Computed values

* CaPb$_{3}$F$_{8}$ (#221): PET-MAD-S 1.6 (machine-learned potential) ΔE$_{f}$ -3.0 eV atom⁻¹
* RbInS$_{2}$ (#15): BEEF-vdW ΔE$_{f}$ -1.0 eV atom⁻¹
* BaPtSb$_{2}$ (#10): DFT-HSE06 ΔE$_{f}$ -0.9 eV atom⁻¹
* LaIrCo$_{2}$ (#12): DFT-HSE06 ΔE$_{f}$ -0.4 eV atom⁻¹
* SrGa$_{2}$As$_{2}$ (#10): DFT-r2SCAN ΔE$_{f}$ -0.8 eV atom⁻¹
* V$_{0.5}$Fe$_{0.5}$Pd$_{3}$ (#221), configurationally random alloy: DFT-r2SCAN ΔE$_{f}$ -0.2 eV atom⁻¹
* CdSiO$_{3}$ (cadmium metasilicate) (#14): SCAN ΔE$_{f}$ -2.4 eV atom⁻¹; vs experimental value: formation enthalpy -1189 kJ/mol, or -2.465 eV/atom (monoclinic, 298 K)
* C$_{11}$H$_{9}$F$_{3}$RuS (#2): r2SCAN+rVV10 ΔE$_{f}$ -0.2 eV atom⁻¹
* NiAuAgIn$_{2}$ (#156): DFT-PBEsol ΔE$_{f}$ -0.1 eV atom⁻¹
* Ca$_{5}$Al$_{2}$P$_{6}$ (#55): DFT-r2SCAN ΔE$_{f}$ -1.2 eV atom⁻¹